Calculated properties

| Crystal | Space group | Case | experiment | Method | Remark | Result |
|---|---|---|---|---|---|---|
| cubic Y₂Ni₂O₇ | Fd3̄m | - | - | r²SCAN+U | - | pressure dependence ∂ν_i/∂P of the highest-frequency vibration 5.4 cm-1/GPa; −∂ln ν/∂ln V for the topmost phonon mode 1.76; lowest mode Grüneisen constant from 50 cm-1 upwards 0.39; bulk modulus B 207 GPa |
| Ti4SnO10 | P-1 | - | - | DFT-r2SCAN | - | electron effective mass along a direction 2° from [110] 0.87 mₑ; electron effective mass along a direction 12° from [11̄1] 2.0 mₑ; electron effective mass along a direction 31° from [11̄1̄] 6.0 mₑ |
| rhombohedral ordered Mg₀.₄Cd₀.₄Hg₀.₂Te | R3m | - | - | PET-OMat-S (machine-learned potential) | - | elastic stiffness c44 10.83 GPa; Poisson's ratio (Voigt–Reuss–Hill average) 0.340; longitudinal sound velocity v_l (polycrystalline) 3.149 km/s; polycrystalline transverse sound velocity 1.551 km/s; Θ_D (elastic) 157.4 K |
| Co2Zn2Ge | P-3m1 | - | - | DFT-PBEsol | - | formation enthalpy -0.11 eV/atom |
| rhombohedral BaLa₃Se₄ | R3̄m | - | - | DFT-r2SCAN | - | resistivity ρ at 300 K 38.0 μΩ cm |
| Li2ZrN2 | P-3m1 | - | - | DFT-r2SCAN | - | Li–N nearest-neighbor distance 2.09 angstrom; Zr–N nearest-neighbor distance 2.25 angstrom |
| orthorhombic Pr₅Si₃N₉ | Cmce | - | - | DFT-r2SCAN | - | formation enthalpy -1.50 eV/atom |
| tetragonal ordered Mg₀.₂Zn₀.₈S₀.₂Se₀.₈ | I4̄m2 | - | - | DFT-HSE06 | - | average volume per atom 23.1 Å³/atom |
| hexagonal TaZn₃ | P6̄m2 | - | - | MACE-MPA-0 (machine-learned potential) | - | lowest q = 0 optical phonon frequency ν_opt (minus sign if imaginary) 64.39 cm-1 |
| 2H-tin disulfide | - | shear strain of +0.75% between the [0001] and [112̄0] directions | unstrained SnS2 (P-3m1): band gap = 2.31 eV | HSE06+D3 | - | calculated bandgap energy 2.48 eV |
| orthorhombic ordered HgSe₀.₂₅Te₀.₇₅ | Amm2 | - | - | AM05 | doubtful: it includes the strain energy of another functional's geometry | formation enthalpy -0.19 eV/atom |
| NbS/Si (001) Schottky contact | - | - | - | r²SCAN with HSE06 band edges | this method failed its lab check | Schottky barrier height for electrons 0.30 eV; Schottky barrier height for holes 0.82 eV |
| orthorhombic Cs₂Pu₂Cl₇ | Cmmm | - | - | r²SCAN+U | - | V_zz at the Cs nucleus 10.0 ×10²¹ V/m²; EFG asymmetry parameter η at the Cs site 0.32; unsigned quadrupole coupling constant (QCC) of Cs 0.830 MHz; highest-frequency Cs NQR line 0.176 MHz |
| orthorhombic BaMg₂Ag₃ | Cmcm | - | - | DFT-r2SCAN | - | formation enthalpy -0.21 eV/atom |
| tetragonal yttrium dicarbide | - | - | - | DFT-r2SCAN | - | first-neighbor distance r(C–C) 1.29 angstrom; Y–C nearest-neighbor distance 2.45 angstrom |
| hexagonal BaCuSb | P6₃/mmc | electrons | - | r²SCAN+SOC | The undoped crystal's own electrons and holes change the coefficient by 10 μV/K or more up to 10²⁰ per cm³ at 300 K, up to 10²⁰ at 600 K and up to 10²¹ at 900 K, and the second set's often at heavier doping and lower temperature too. Those values, of which some even have their sign reversed, hang on the overlap, and on giving electrons and holes the same relaxation time. r2SCAN can close a real gap. HSE06 gives these bands no gap | (S²σ/τ)_max at T = 300 K 7.4 ×10¹⁰ W/(m K² s); (S²σ/τ)_max at T = 600 K 25 ×10¹⁰ W/(m K² s); (S²σ/τ)_max at T = 900 K 41 ×10¹⁰ W/(m K² s) |